Simulation summary

LMBJ gives SSe3Zn4 (Amm2, No. 38) (uniaxial strain ε = -1% along [010]) a hole mass (harmonic mean over directions) of 0.430 m_e.

GGA-PBEsol predicts that AgGaSe4Si (I-4, No. 82) (remark: doubtful) has a hole mass (harmonic mean over directions) of 1.337 m_e.

GGA-PBEsol gives Pb4S3Te3Zn2 (P3m1, No. 156) (under 3 GPa) (remark: doubtful) a hole mass (harmonic mean over directions) of 0.328 m_e.

HSE06+D3 gives C16H8F6O6S2 (P-1, No. 2) (under 0.5 GPa) (remark: doubtful) a hole mass (harmonic mean over directions) of 2.915 m_e.

SCAN+rVV10 gives TlCdRhCl6 (P312) a hole mass (harmonic mean over directions) of 2.329 m_e.

SCAN gives HKO3Te (P-1, No. 2) a hole mass (harmonic mean over directions) of 2.893 m_e.

r²SCAN predicts that GaAl2As2Bi (I-4m2) has a hole mass (harmonic mean over directions) of 0.118 m_e.

optB88-vdW gives CdCsLuSe3 (Cmcm, No. 63) (using the CsLuCdTe3 cell parameters) a hole mass (harmonic mean over directions) of 0.944 m_e.

mTASK predicts that Ca2GaNbO6 (I4/m) (remark: doubtful) has a hole mass (harmonic mean over directions) of 1.958 m_e.

r2SCAN+rVV10+SOC predicts that CdLi2SeSiTe3 (Cm, No. 8) (remark: doubtful) has a hole mass (harmonic mean over directions) of 0.714 m_e.

r2SCAN+rVV10 predicts that AlGaIn2S2Se2 (Pm, No. 6) has a hole mass (harmonic mean over directions) of 0.444 m_e.

GGA-PBEsol gives hexagonal Bi2Ge2Te5 a hole mass (harmonic mean over directions) of 0.137 m_e.

r²SCAN predicts that HfO8SiSn2 (C2/m, No. 12) has a hole mass (harmonic mean over directions) of 1.719 m_e.

GGA-PBEsol predicts that scheelite-type BaMoO4 (I41/a) has a hole mass (harmonic mean over directions) of 3.082 m_e.

rVV10 gives C10H24P2O4 (C2/m, No. 12) (uniaxial strain ε = +2% along [001]) (remark: doubtful) a hole mass (harmonic mean over directions) of 3.208 m_e.

HSE gives Cd2I3Cl3 (C2) a hole mass (harmonic mean over directions) of 1.794 m_e, a shear modulus (Hill average) of 1.37 GPa, a Young's modulus (Hill average) of 3.50 GPa, a highest zone-centre vibration of the computed cell of 273.2 cm⁻¹, a Poisson's ratio (Hill average) of 0.280 and a longitudinal speed of sound in a polycrystal of 1.209 km/s.

LAK predicts that BiLaO6Sn2 (R-3, No. 148) has a hole mass (harmonic mean over directions) of 1.923 m_e.

rVV10 predicts that C2H6Br5SeTa (Cmc21, No. 36) (+0.8% biaxial strain parallel to (100)) has a hole mass (harmonic mean over directions) of 2.289 m_e, an energy relative to the unstrained cell of 0.193 meV/atom and a mean in-plane stress, positive in tension of 0.202 GPa.

MVS predicts that CaF6KSc (P-6, No. 174) (remark: doubtful) has a hole mass (harmonic mean over directions) of 5.779 m_e.

r²SCAN gives As2Hf2PdRu (I-42d, No. 122) a hole mass (harmonic mean over directions) of 0.286 m_e.

rVV10 predicts that C18H10Cl2 (P-1) (remark: doubtful: two programs disagree under rVV10) has a hole mass (harmonic mean over directions) of 3.403 m_e.

r2SCAN+rVV10 gives C6H8Cl2N2Pd (P2/c, No. 13) a hole mass (harmonic mean over directions) of 1.133 m_e.

r²SCAN predicts that Cu2SrTe2 (P-3m1, No. 164) has a hole mass (harmonic mean over directions) of 0.246 m_e.

r2SCAN+D3(BJ) predicts that K4H3F (I4/mmm) has a hole mass (harmonic mean over directions) of 1.249 m_e.